r2SCAN+rVV10 with HSE06 band edges predicts that P63/mmc YCuO2(11-20) on P3121 Te(10-10) has a valence offset (film less substrate) of -0.70 eV and a conduction offset (film less substrate) of 2.81 eV. r2SCAN+rVV10 with HSE06 band edges predicts that GaS(0001) deposited on zinc-blende BN(110) has a valence offset (film less substrate) of 1.90 eV and a conduction offset (film less substrate) of -1.61 eV. HSE06 gives P-4m2 AlInP2(112) [zincblende (110)] on I-42d CuInSe2(110), fit 2 (remark: not checked against measurements) a valence offset (film less substrate) of -0.44 eV and a conduction offset (film less substrate) of 1.01 eV. r2SCAN+rVV10 with HSE06 band edges predicts that P2/c MgWO4(110) on I-42d CuBS2(101) has a valence offset (film less substrate) of -3.35 eV and a conduction offset (film less substrate) of -1.27 eV. r2SCAN+rVV10 with HSE06 band edges gives SiSe2(100) deposited on Ag2SO4(001) a valence offset (film less substrate) of 0.15 eV and a conduction offset (film less substrate) of -0.36 eV. r2SCAN+rVV10 with HSE06 band edges predicts that trigonal SiO2(10-10) deposited on rhombohedral Ga2O3(01-12) has a valence offset (film less substrate) of -0.537 eV and a conduction offset (film less substrate) of 2.69 eV. As measured, the interface of Ga2O3 with SiO2 (amorphous) has a valence band offset of 0.43 eV (Ga2O3's edge is the higher, film, PEALD SiO2 deposited at 300 °C, XPS). As measured, the interface of SiO2 with Ga2O3 (β) has a conduction band offset of 3.63 eV (SiO2's edge is the higher, (-201) face, ALD amorphous SiO2 on crystal; from gaps and valence offset, XPS). r2SCAN+rVV10 with HSE06 band edges predicts that AgAlSe2(110) deposited on CaCd2As2(10-11) has a valence offset (film less substrate) of -0.93 eV and a conduction offset (film less substrate) of 0.48 eV. r2SCAN+rVV10 with HSE06 band edges predicts that AlPO4(0001) deposited on Si(111) has a valence offset (film less substrate) of -5.23 eV and a conduction offset (film less substrate) of 1.50 eV. r2SCAN+rVV10 with HSE06 band edges predicts that SrTa2O6(101) deposited on BaSe3(100) has a valence offset (film less substrate) of -2.46 eV and a conduction offset (film less substrate) of 0.490 eV. r2SCAN+rVV10 with dielectric-dependent hybrid r2SCAN band edges predicts that AgInS2(101) deposited on CuGaSe2(101), fit 2 (remark: not checked against measurements) has a valence offset (film less substrate) of -0.86 eV and a conduction offset (film less substrate) of -0.42 eV. r2SCAN+rVV10 with HSE06 band edges predicts that tetragonal GeO2(101) deposited on ZnTiO3(0001) has a valence offset (film less substrate) of -2.09 eV and a conduction offset (film less substrate) of -3.10 eV. r2SCAN+rVV10 with HSE06 band edges gives Cu3VSe4(110) deposited on NaI(110) a valence offset (film less substrate) of 1.51 eV and a conduction offset (film less substrate) of -1.26 eV.